Compound & Space group & Case & Theory & Result \\
\hline
NiCu4Ga & C2/m & - & r²SCAN & elastic stiffness C44 83.4 GPa; elastic stiffness C55 51.7 GPa; elastic stiffness C66 79.6 GPa; elastic stiffness C15 35.7 GPa; elastic stiffness C25 1.7 GPa; elastic stiffness C35 -43.9 GPa \\
trigonal Ag$_2$CdCl$_9$Cs$_3$ & #164 & - & r2SCAN+rVV10 & volume 27.2 A^3/atom \\
orthorhombic Cu$_3$PdY$_4$ & #25 & - & r²SCAN & palladium electric field gradient (V$_{zz}$) -8.30 ×10²¹ V/m²; η$_Q$(Pd) 0.23; absolute value of eQV_zz/h at the palladium nucleus 132 MHz; max. NQR freq. (Pd) 39.3 MHz \\
Nd(HF)(BF$_{4}$)$_{2}$F & P2$_{1}$/m & - & r²SCAN & volume 12.0 A^3/atom \\
triclinic GeI$_4$Si$_3$Te$_4$ & #1 & - & rVV10 & lowest zone-center optical phonon frequency (negative if imaginary) 30.01 cm-1 \\
Pb4SnSe3Te2 & I4mm & -2% biaxial strain in the (001) plane & AM05 & theoretical E$_g$ 0.49 eV \\
C40 Si$_2$V & #180 & -0.5% (11$\bar{2}$0) biaxial strain & r²SCAN & density of electronic states g(E) within roughly 0.2 eV on either side of the Fermi level 0.537 states/eV per atom; strain energy per atom 1.006 meV atom⁻¹; half-trace of the in-plane stress tensor (compression negative) -2.549 GPa \\
trigonal Ga$_2$LaPd$_2$Sc & #164 & (10$\bar{1}$0) slab, film 11.5 angstroms in thickness & HSE03+SOC & theoretical E$_g$ 0.00 eV \\
orthorhombic ordered Sn$_{0.5}$Si$_{0.5}$O$_2$ & #30 & - & r²SCAN & static k value 15.6 \\
monoclinic NiP$_2$Se$_6$ & #5 & - & r2SCAN and r2SCAN+rVV10 & static k value 17.8 \\
chalcopyrite AgInS$_2$ & #122 & [100] axis strained by +2%, remaining dimensions unchanged & SevenNet-0 (machine-learned potential) & lowest zone-center optical phonon frequency (negative if imaginary) 34.31 cm-1 \\
CeAsOSe2 & P21/m & - & r²SCAN & average Bader charge of Ce 2.08 e; average Bader charge of As 0.54 e; average Bader charge of O -1.30 e; average Bader charge of Se -0.66 e \\